Calculated properties

- BiAu2Cs4P in Amm2: r2SCAN cell volume per atom 40.1 Å³/atom
- InAuAg2Sc4 in R-3m: r2SCAN single-crystal elastic constant C11 149 GPa, single-crystal elastic constant C12 72.6 GPa, single-crystal elastic constant C13 52.9 GPa, single-crystal elastic constant C33 169 GPa, single-crystal elastic constant C44 30.2 GPa, single-crystal elastic constant C14 -15.1 GPa
- TiMg30CaO32 in P4/mmm: r²SCAN+U effective mass of electrons 0.37 m_0
- Cs2LiAsO4 in Cmc21, at 300 K: r2SCAN median speed of the phonons responsible for heat conduction along the easiest heat-flow direction 1.4 km/s, median heat-carrier lifetime in the most thermally conductive direction 5.5 ps